DFT results

Within r2SCAN, Hf6NbN7 (space group R-3, #148) is found to have a minimum over directions of the r2SCAN phonon-limited resistivity ρ at 300 K of 37.46 μΩ cm, a resistivity anisotropy ρ_max/ρ_min (r2SCAN) of 1.22, a phonon-limited resistivity at 77 K from the Ziman formula (r2SCAN) of 6.43 μΩ cm, a temperature coefficient of resistivity (TCR) due to electron-phonon scattering at 300 K, calculated with r2SCAN of 0.386 % per K, a τ_Drude (300 K, r2SCAN) of 3.2 fs and a ħω_p (r²SCAN) of 6.21 eV.